DFT results

[r2SCAN+rVV10 with HSE06 band edges] Fm-3m Co2MnSi(110) on F-43m SiGe(110) (remark: this method failed a lab check: a barrier's change between two metals on one substrate): electron barrier = 0.62 eV, hole barrier = 0.39 eV
[HSE06 + spin-orbit coupling] As2P (space group C2/m, monoclinic): undoped Seebeck coefficient (900 K) = -242 μV/K
[DFT-r2SCAN] monoclinic PrPO4: strongest infrared line = 1026 cm-1, strongest infrared line's intensity = 865 km/mol, total infrared intensity = 4588 km/mol, highest polar longitudinal frequency = 1172 cm-1
[r2SCAN+U shifted to the HSE06 gap] barium cerium tungsten oxide (Ba2CeWO6) (space group P-1, triclinic): calculated onset above band gap = 1.49 eV, onset of direct absorption at 10 per μm = 3.38 eV, direct absorption at 589 nm = 0.34 per μm, efficiency of an ideal solar cell 0.5 μm thick by direct absorption = 6.0 %
[r2SCAN with HSE06 band edges] AgSnO(PO4) (space group C2/c, monoclinic), interstitial Sn (remark: further charges may be stable): transition level above valence band (+2/0) = 2.17 eV, transition level below conduction band (+2/0) = 1.02 eV
[DFT-r2SCAN] Cs3NaTc2O8 (space group C2/m): electron density of states mass = 13 m_e, effective density of conduction states at 300 K = 1.2e+21 per cm³, distance to the next conduction band of its spin = 0.37 eV, hole mass = 16 m_e, hole density of states mass = 13 m_e, effective density of valence states at 300 K = 1.2e+21 per cm³
[DFT-r2SCAN] SrZn2N2 (space group P-3m1), at 600 K: median free path (heat carriers) = 13 nm, median speed (heat carriers) = 3.2 km/s, median lifetime (heat carriers) = 3.3 ps
[HSE12s] intermetallic SrMgTaPt2 (space group I-4m2, tetragonal): calculated band gap = 0.0 eV
[DFT-r2SCAN] CsNaTiO3 (space group Cmcm): calculated band gap = 3.9 eV
[r2SCAN+rVV10] magnesium gallium telluride (MgGa2Te4) (space group P-42m, tetragonal): nearest neighbours (Ga–Te) = 2.65 Å, nearest neighbours (Mg–Te) = 2.77 Å
[DFT-r2SCAN] lithium barium aluminum phosphide (LiBaAlP2) (space group C2/m, monoclinic): mean Bader charge (Li) = 0.86 e, mean Bader charge (Ba) = 1.37 e, mean Bader charge (Al) = 2.10 e, mean Bader charge (P) = -2.17 e
[r2SCAN+rVV10] thallium indium aluminum selenide (Tl2InAlSe4) (space group C2, monoclinic): electron effective mass = 0.50 m_e